Task: estimate the r2SCAN result for Pt4Mn3Fe [I4/mmm] (remark: not the ground state).
Answer: unit cell volume (Z = 2) 236.7 Å³ and volume per atom 14.79 Å³

Q: What does r2SCAN give for Au₅CoIn₂ [Pmm2, no. 25]?
A: The unit cell volume is 141.6 Å³ and the number of formula units Z is 1.

Q: What does PET-OMat-S (machine-learned potential) give for AgCoGe₂La [I-4m2, no. 119]?
A: The unit cell volume is 194.4 Å³ and the number of formula units Z is 2.

Task: estimate the r2SCAN+D4 result for NaCrSi2O6 [C2/c].
Answer: unit cell volume (Z = 4) 416.4 Å³

Q: What does r2SCAN give for GaTeZr [P4/nmm, no. 129]?
A: The unit cell volume is 132.0 Å³ and the number of atoms in the cell is 6.

Task: estimate the r2SCAN+U+rVV10 result for Cs3FeCl2F4 [P4/mmm].
Answer: unit cell volume 231.1 Å³, number of formula units Z 1 and volume per atom 23.11 Å³

Q: What does LDA give for As₂Bi₂CdGe₂Mg [C2, no. 5]?
A: The unit cell volume is 448.8 Å³, the number of atoms in the cell is 16 and the volume per atom is 28.05 Å³.

Q: What does r2SCAN give for RhPdGa [I4mm]?
A: The unit cell volume (Z = 2) is 84.73 Å³ and the volume per atom is 14.12 Å³.